First-principles data

With r2SCAN meta-GGA, we obtain for Li₂Cu₃SbO₈ (space group R3̄) an electron effective mass in the ab plane of 2.4 m_e and a me* along c of 4.3 m_e.